Calculated properties

VSb2F8 (C2/c) by HSE06 → magnitude of the largest V magnetic moment within atomic spheres 2.27 μ_B
HfFeAl (Amm2) by r2SCAN → compression modulus 135 GPa
Sc3As2S (Immm) by PET-OMAD-S (machine-learned potential) (remark: without LO-TO splitting) → highest Γ-point phonon frequency 291 cm-1
RbCuMnTe2 (I-4m2) by PBEsol → formation energy per atom -0.4 eV atom⁻¹
Ti3Au2 (I4/mmm) by PBEsol → compression modulus 148 GPa
TbFe2Si2 (I4/mmm) by r2SCAN → compression modulus 131 GPa
Rb2BaO2 (P-3m1) by r2SCAN+rVV10 → formation energy per atom -1.8 eV atom⁻¹
Sc2Ti2O7 (C2/m) by r2SCAN → frequency of the most intense IR-active phonon 660 cm-1, band strength A of the most intense IR absorption 2510 km/mol, ΣI_IR 16157 km/mol, largest ω_LO among the polar modes 998 cm-1